[HSE06] Ba2UNiO6 (space group Fm-3m): unit-cell volume = 578.1 Å³, number of formula units Z = 4
[PBE] Rb2In2(Te4O10)(TeO3)2 (space group P-1): unit cell volume (26 atoms) = 482.3 Å³
[r2SCAN] Ta5Nb4Ni28 (space group P21/m): cell volume (Z = 2) = 885.8 Å³
[PBEsol] Sn2Zn2SeTe3 (space group P3m1): volume of the conventional unit cell (8 atoms) = 266.3 Å³